DFT results

tetragonal Ge4S2SeTe [P4/mmm]; GGA-PBEsol; cell volume 172.2 Å³; number of formula units Z 1
orthorhombic Cr2SiO4 [Fddd]; r²SCAN; cell volume 609.8 Å³; number of formula units Z 8
tetragonal Mg4Co2PtO8 [I4/mmm]; r²SCAN+U; cell volume 306.0 Å³; number of atoms in the cell 30
tetragonal Ba2Ca2HfTi3O12 [P-4]; MACE-MPA-0 (machine-learned potential); cell volume 255.5 Å³; number of formula units Z 1
tetragonal LaRuNiGa2 [P4/nmm]; r²SCAN+rVV10; cell volume 179.3 Å³; number of formula units Z 2
rhombohedral Ba2SrV2O8 [R-3m]; vdW-DF3-opt2; cell volume (hexagonal axes) 598.0 Å³; number of formula units Z 3
orthorhombic Cs2Hg2ZnSnSb4 [C222]; HSE; cell volume (20 atoms) 783.4 Å³
BaCuVSe4 [P4/n]; r²SCAN+rVV10; cell volume (14 atoms) 354.6 Å³
PbHg2SeTe2 [Cm]; GGA-PBEsol; cell volume (12 atoms) 418.0 Å³; volume per atom 34.83 Å³
AuCu2Bi3 [P-3m1]; PW91; cell volume 281.8 Å³; number of atoms in the cell 12; volume per atom 23.48 Å³
monoclinic InAlS3 [Cm]; SCAN; cell volume (Z = 4) 419.2 Å³; volume per atom 20.96 Å³
cubic Al3BN4 [P-43m]; GGA-PBE; cell volume (Z = 1) 75.04 Å³
MgZn7O8 [Cm]; GGA-PBEsol; cell volume 379.4 Å³; number of formula units Z 2
trigonal PtNi8CuSn2 [P3m1]; GGA-PBEsol; cell volume 147.9 Å³; number of atoms in the cell 12; volume per atom 12.32 Å³
MgAgAs-type HfNiSn; revPBE; cell volume 233.5 Å³; number of formula units Z 4; volume per atom 19.46 Å³
tetragonal Ca3Al2O6 [I4/mmm]; r²SCAN+rVV10; cell volume (Z = 2) 250.4 Å³
hexagonal Cs2GeCS [P-6m2]; GGA-PBEsol; cell volume 131.8 Å³; number of formula units Z 1
Heusler Pd2TiIn; HSE06+D3; cell volume 249.3 Å³; number of atoms in the cell 16
monoclinic In2GeI4 [C2/m]; GGA-PBEsol; cell volume 497.4 Å³; number of formula units Z 2
CuSbS [Pmn21]; GGA-PBEsol; cell volume 113.8 Å³; number of atoms in the cell 6
tetragonal Au2Sn [I4/mmm]; r²SCAN; cell volume (Z = 2) 120.6 Å³; volume per atom 20.09 Å³
K2TaF8 [P-1]; r²SCAN; cell volume (Z = 1) 210.3 Å³; volume per atom 19.12 Å³
Y2(CN2)3 [C2/m]; r²SCAN; cell volume 280.5 Å³; number of atoms in the cell 22
LiInMo3O8 [P3m1]; r²SCAN+U; cell volume 143.4 Å³; number of formula units Z 1